Task: estimate the r²SCAN result for Fe₅MoTi₆ (Immm).
Answer: plasma frequency 4.29 eV, rms Fermi velocity 4.19 ×10⁵ m/s, resistivity times mean free path 11.9 ×10⁻¹⁶ Ω m², lowest plasma frequency 4.14 eV, highest plasma frequency 4.50 eV and resistivity times mean free path along best axis 11.2 ×10⁻¹⁶ Ω m²

Q: What does r²SCAN give for Mn₂C (Pbcn)?
A: The plasma frequency is 3.61 eV, the rms Fermi velocity is 3.21 ×10⁵ m/s, the resistivity times mean free path is 13.4 ×10⁻¹⁶ Ω m², the lowest plasma frequency is 3.08 eV, the highest plasma frequency is 4.12 eV and the resistivity times mean free path along best axis is 10.5 ×10⁻¹⁶ Ω m².